Simulation summary

Hf3NiGe2 in Pnma
functional: PET-OMat-S (machine-learned potential)
unit-cell volume: 428.9 Å³
number of atoms in the cell: 24

HfSi5C3Ge3 in Pm
functional: PET-OMat-S (machine-learned potential)
unit-cell volume (Z = 1): 187.2 Å³

Tl3AsS3 in R3m
functional: PET-OMAD-S (machine-learned potential)
unit-cell volume (hexagonal axes, Z = 3): 536.0 Å³

YNi2In4 in I4/mmm
functional: HSE06
unit-cell volume (14 atoms): 273.8 Å³

NbTaC2 in R-3m
functional: PET-OMat-S (machine-learned potential)
unit-cell volume (hexagonal axes): 136.0 Å³
number of formula units Z: 3
volume per atom: 11.33 Å³

Zn4TeSeS2 in Cm
functional: revPBE
unit-cell volume: 392.7 Å³
number of formula units Z: 2

Cs2RbMnF6 in I4/mmm
functional: r2SCAN+U
unit-cell volume (20 atoms): 392.6 Å³

Cs2AgInI6 in Fm-3m
functional: PBEsol
unit-cell volume (40 atoms): 1604 Å³

hcp Au in P63/mmc
functional: EAM (force field)
unit-cell volume (2 atoms): 34.06 Å³

Sc2SnGeO7 in Cm
functional: MACE-MPA-0 (machine-learned potential)
unit-cell volume (Z = 2): 303.7 Å³
volume per atom: 13.81 Å³

Pd4Cd3Al in I4/mmm
functional: PBEsol
unit-cell volume: 254.6 Å³
number of atoms in the cell: 16

Zr3Ti2TaN6 in C2/m
functional: r²SCAN
unit-cell volume (Z = 2): 262.6 Å³

Ba2Ir2AlIn7 in P2/m
functional: PBEsol
unit-cell volume: 289.4 Å³
number of formula units Z: 1

Ni2CuAl4 in R-3m
functional: MACE-MPA-0 (machine-learned potential)
unit-cell volume (hexagonal axes, 21 atoms): 282.6 Å³

MgLaY in I4mm
functional: BEEF-vdW
unit-cell volume: 189.0 Å³
number of atoms in the cell: 6

K2HfF6 (potassium hafnium fluoride) in P-3m1
functional: r²SCAN
unit-cell volume: 140.4 Å³
number of formula units Z: 1
volume per atom: 15.60 Å³

SrCa3Cu4 in P3m1
functional: SevenNet-l3i5 (machine-learned potential)
unit-cell volume: 227.1 Å³
number of atoms in the cell: 8

BP (boron monophosphide) in P-6m2
functional: TM
unit-cell volume: 19.97 Å³
number of formula units Z: 1

Sn4Zn2S3Se3 in P3m1
functional: GAM
unit-cell volume: 403.5 Å³
number of atoms in the cell: 12

CsTl2Sn2Cl7 in Imm2
functional: r2SCAN+rVV10
unit-cell volume: 810.0 Å³
number of atoms in the cell: 24
volume per atom: 33.75 Å³

Zr5BSb3 in P6_3/mcm
functional: r²SCAN
unit-cell volume: 361.6 Å³
number of atoms in the cell: 18
volume per atom: 20.09 Å³

SrTiF6·2H2O in P21/c
functional: r²SCAN
unit-cell volume (Z = 4): 641.2 Å³

CdSb (cadmium monoantimonide) in Pbca
functional: r2SCANh
unit-cell volume (Z = 8): 467.7 Å³
volume per atom: 29.23 Å³

Hf2CS MAX phase in P6_3/mmc
functional: PBEsol
unit-cell volume (Z = 2): 115.8 Å³

Ga2S5 in I4/m
functional: PBEsol
unit-cell volume: 284.7 Å³
number of formula units Z: 2

CaNiPI in R3m
functional: LDA
unit-cell volume (hexagonal axes, Z = 3): 273.9 Å³
volume per atom: 22.82 Å³

Mg2LaSi2 in P4/mmm
functional: SCAN+rVV10
unit-cell volume: 106.9 Å³
number of atoms in the cell: 5

Sc2Ru3Co3C2 in P-4m2
functional: PET-OMat-S (machine-learned potential)
unit-cell volume: 124.0 Å³
number of atoms in the cell: 10

AgNiPS4 in P1
functional: r2SCAN+rVV10
unit-cell volume: 1189 Å³
number of formula units Z: 9

γ-Si2GeN4
functional: MACE-MPA-0 (machine-learned potential)
unit-cell volume: 499.9 Å³
number of atoms in the cell: 56
volume per atom: 8.926 Å³

B5P3AsSb in R3m
functional: PET-OMat-S (machine-learned potential)
unit-cell volume (hexagonal axes): 404.7 Å³
number of atoms in the cell: 30
volume per atom: 13.49 Å³

HfTaTi2N4 in I-4m2
functional: PET-MAD-S 1.6 (machine-learned potential)
unit-cell volume: 165.7 Å³
number of formula units Z: 2